Simulation summary

## Cd1 Cu2 O3 Se1 Si1 (Cm)
r2SCAN results
formation energy per atom: -1.22 eV/atom

## Pb2UO2(PO4)2 (P-1)
HSE06 results
formation energy per atom: -2.43 eV/atom

## C13H17ClN4O (P-1)
r2SCAN+rVV10 results
formation energy per atom: -0.17 eV/atom

## Ga1 Sc3 Se3 Te3 (Pm)
LDA results
remark: doubtful: it includes the strain energy of another functional's geometry
formation energy per atom: -1.15 eV/atom

## Cu4HfTe4 (I-42m)
PBEsol results
formation energy per atom: -0.26 eV/atom

## Mo1 O7 Se1 Zn2 (P2_1)
rVV10 results
formation energy per atom: -1.61 eV/atom

## Fe2 Ge1 Hf1 (Fm-3m)
SevenNet-0 (machine-learned potential) results
formation energy per atom: -0.40 eV/atom

## B1 Ca1 Ir1 (P-6m2)
r2SCAN results
formation energy per atom: -0.61 eV/atom

## Ca1 Mn3 O14 P4 (P2_1/c)
r2SCAN+U results
formation energy per atom: -2.61 eV/atom

## Cu2 In1 Sn1 (Pmmn), geometry optimized from Pmmn
HSE06 results
remark: doubtful: it includes the strain energy of another functional's geometry
formation energy per atom: -0.01 eV/atom

## Ag1 Pd1 Zn3 (C2/c)
LDA results
remark: doubtful: it includes the strain energy of another functional's geometry
formation energy per atom: -0.29 eV/atom

## In3 Rh4 Ta1 (P4/mmm)
r2SCAN results
formation energy per atom: -0.51 eV/atom

## vysotskite (palladium sulfide)
PET-MAD (a learned potential that was trained on r2SCAN), at its own relaxed structure and not DFT's results
formation energy per atom: -0.46 eV/atom
experiment: formation enthalpy = -75 kJ/mol

## Au1 Ba1 Sr4 (C2/c)
r2SCAN results
formation energy per atom: -0.30 eV/atom

## Be1 Lu2 O4 (Pnma)
r2SCAN results
formation energy per atom: -3.54 eV/atom

## C2 Si1 Zr4 (P6_3/mmc)
r2SCAN results
formation energy per atom: -0.77 eV/atom

## Al1 Ga2 In1 P4 (C2/m)
r2SCAN results
formation energy per atom: -0.06 eV/atom

## Sc3 Si3 V2 (P6_3/mcm)
r2SCAN results
formation energy per atom: -0.72 eV/atom

## ZrTiCu (P4/nmm)
TM results
remark: doubtful: it includes the strain energy of another functional's geometry
formation energy per atom: -0.10 eV/atom

## Ho1 P2 Rh2 (P-3m1)
r2SCAN results
formation energy per atom: -1.24 eV/atom

## Ba7Ir6O19 (C2/m)
r2SCAN results
formation energy per atom: -1.90 eV/atom

## Dy2 S5 Sn1 (Pbam)
r2SCAN results
formation energy per atom: -1.67 eV/atom

## Mg1 N1 O1 Y1 (Pmc2_1)
SCAN results
remark: doubtful: it includes the strain energy of another functional's geometry
formation energy per atom: -2.38 eV/atom

## Ge1 Li2 Te4 Zn1 (I-4)
r2SCAN+SOC results
formation energy per atom: -0.61 eV/atom

## bismuth (Pmmn)
r2SCAN+rVV10 results
formation energy per atom: 0.04 eV/atom

## As1 Br2 Ca1 Cl1 Pb2 (P4/mmm)
r2SCAN results
formation energy per atom: -1.23 eV/atom

## α-B2O3 (P3121), started as P31
BLYP results
remark: doubtful: it includes the strain energy of another functional's geometry
formation energy per atom: -2.47 eV/atom
experiment: formation enthalpy = -1273.5 kJ/mol (hexagonal, 298 K)

## P2 S7 (P-1)
r2SCAN+rVV10 results
formation energy per atom: -0.17 eV/atom

## As6 Eu5 Sn2 (Pbam)
r2SCAN+rVV10 results
formation energy per atom: -1.11 eV/atom

## Ga1 Ir3 V2 (P4/mmm)
SevenNet-l3i5 (machine-learned potential) results
formation energy per atom: -0.49 eV/atom

## Ca3Au3Zn8 (Immm)
r2SCAN results
formation energy per atom: -0.41 eV/atom

## Mg2LaZn2 (I4/mmm)
SevenNet-l3i5 (machine-learned potential) results
formation energy per atom: -0.27 eV/atom